Simulation summary

Crystal, Space group, Functional, Abbe value, Spread of the absorption onset energy E_onset between polarisations [eV], ion-clamped dielectric constant within the independent-particle approximation (IPA), Theoretical maximum solar cell efficiency for a film 30 nm thick [%], α(589 nm) [per μm]
Mg₂CdTe₃, Cc, r2SCAN with independent particles and G0W0's gap, 13.2, 0.03, 5.27, 0.507, 0.00